- K3NaH4 [Pm-3m]: r2SCAN cell volume (8 atoms) 165.7 Å³, volume per atom 20.71 Å³
- C14H18BrNO3 [P-1]: r2SCAN+rVV10 cell volume (Z = 2) 702.3 Å³, volume per atom 9.490 Å³
- HfTi2VSi4 [Pmm2]: PBEsol cell volume (8 atoms) 118.6 Å³
- LiGdSe2 [R-3m]: PBEsol cell volume (hexagonal axes) 272.0 Å³, number of formula units Z 3
- half-Heusler lithium zinc phosphide: vdW-DF2 cell volume 204.8 Å³, number of atoms in the cell 12
- CuIn2WO4 [P4/nmm]: r2SCAN cell volume 293.0 Å³, number of atoms in the cell 16
- TiSiCO6 [P2]: PBEsol cell volume (Z = 1) 120.3 Å³, volume per atom 13.36 Å³
- NaZnVO4 [Pc]: r2SCAN cell volume 214.8 Å³, number of formula units Z 2, volume per atom 15.34 Å³
- Ta2Nb2C3 [C2/m]: r2SCAN cell volume (14 atoms) 174.4 Å³, volume per atom 12.46 Å³
- In4GaAs4Sb [I-4m2]: PET-OMAD-S (machine-learned potential) cell volume (20 atoms) 565.9 Å³
- La2ScAlO6 [P21/c]: r2SCAN cell volume (Z = 2) 241.8 Å³
- SiSn [C2]: r2SCAN+rVV10 cell volume 528.2 Å³, number of formula units Z 10
- PdNi [P-6m2]: MACE-MPA-0 (machine-learned potential) cell volume (Z = 1) 26.73 Å³
- NbW2Mo9 [Immm]: r2SCAN+SOC cell volume 380.6 Å³, number of atoms in the cell 24
- SnPtS4 [P-3m1]: SevenNet-0+D3(BJ) (machine-learned potential) cell volume 118.0 Å³, number of formula units Z 1
- CdTe (cadmium(II) telluride) [P63/mmc]: r2SCAN+rVV10 cell volume (4 atoms) 111.7 Å³